Calculations on Ta3TeIBr6 [P3m1] with r2SCAN+rVV10 shifted to the HSE06 gap yield a computed absorption onset relative to the band gap of 0.00 eV, an E_onset (direct absorption, α = 10/μm) of 1.89 eV, a coefficient of direct absorption for 589 nm light of 2.4 per μm and a limiting efficiency of a 0.5-micrometre-thick solar cell based on the direct absorption spectrum of 30.2 %. Calculations on Mg3Ag2P2Te [#123] with SevenNet-l3i5 (machine-learned potential) yield a cell volume per atom of 20.0 Å³/atom. Calculations on YZrInGa [#99] with AM05+SOC (remark: doubtful) yield a Fermi-surface average of vF of 2.803 10⁵ m/s. Calculations on Ba2Bi2O2Se3 [#12] with r2SCAN + SOC (remark: The undoped crystal's own electrons and holes change the coefficient by 10 μV/K or more up to 10¹⁸ per cm³ at 900 K, and the second set's often at heavier doping and lower temperature too. Those values hang on the gap, and on giving electrons and holes the same relaxation time. r2SCAN usually makes a gap too narrow. HSE06 gives these bands a gap of 1.42 eV) yield a ratio of electrical conductivity to relaxation time at 600 K without doping of 0.00010 ×10¹⁸ per Ω m s and a ratio of electrical conductivity to relaxation time at 900 K without doping of 0.0084 ×10¹⁸ per Ω m s. Calculations on Rb2HgCl2F2 [#139] with r2SCAN+rVV10 shifted to the HSE06 gap yield an E_onset (direct absorption, α = 1/μm) of 4.78 eV, a computed absorption onset relative to the band gap of 1.16 eV, an E_onset (direct absorption, α = 10/μm) of 5.04 eV, a coefficient of direct absorption for 589 nm light of 0.00 per μm and a limiting efficiency of a 0.5-micrometre-thick solar cell based on the direct absorption spectrum of 0.0 %. Calculations on InGeSbO6 [#102] with HSE yield an electronic contribution to the dielectric constant of 3.98, an index of refraction of 2.00, an optical birefringence of 0.085, a reflectivity below the band gap of 0.110 and a clamped-ion polarisability of 12.0 Å³ per formula unit. With r²SCAN, we obtain for TiGe2 [P6222] an average linear thermal expansion coefficient at 1000 K of 13.8 10⁻⁶/K. With r2SCAN+rVV10, we obtain for K2LiPuCl6 [#14] an E above hull of 42 meV per atom, a cohesive energy per atom of 3.85 eV atom⁻¹, a mass density of 3.39 g/cm^3 and a ΔEf with SOC of -2.339 eV atom⁻¹. With r²SCAN, we obtain for Zr2PS [#160] a compression modulus of 130 GPa. With r²SCAN, we obtain for Pd7InGe2 [#139] a compression modulus of 158 GPa. Calculations on Rb3Tl3AgCl8 [#12] with HSE yield a size of the largest magnetic moment inside any silver atomic sphere of 0.43 μB and a size of the largest magnetic moment inside any chlorine atomic sphere of 0.13 μB. With r²SCAN, we obtain for Cu3RuS4 [#121] a Ru-site Vzz of -2.07 ×10²¹ V/m², an electric field gradient asymmetry η at the ruthenium nucleus of 0.00, a Ru quadrupolar coupling constant CQ (absolute value) of 23.0 MHz, a highest pure quadrupole resonance frequency of ruthenium of 6.90 MHz, a S-site Vzz of 5.70 ×10²¹ V/m² and an electric field gradient asymmetry η at the sulfur nucleus of 0.07. Calculations on TlNbF6 [#148] with r²SCAN yield an electron effective mass m* of 12.00 m₀. Calculations on Na2ScPuO6 [#148] with r²SCAN yield an energy offset ΔE to the next same-spin valence band of 0.00 eV. Calculations on SrLa3Ir [#74] with r²SCAN yield a density of electronic states at εF of 1.12 per eV per atom. Calculations on AgP3O8 [C2/m] with r²SCAN yield a lattice parameter a of 7.587 Å, a lattice constant b of 4.847 Å, a c of 7.715 Å, a mass density of 3.854 g/cm^3, a mean nearest-neighbor separation of 1.590 Å and a conventional unit-cell parameter β of 93.09 °.